Calculated properties

Sc2Ir5GaSi2 (P4/mbm, tetragonal)
functional: DFT (r2SCAN)
M_tot per f.u.: 0.00 μ_B

NaCa2RuO6 (P2_1/c, monoclinic)
functional: DFT (r2SCAN)
M_tot per f.u.: 1.0 μ_B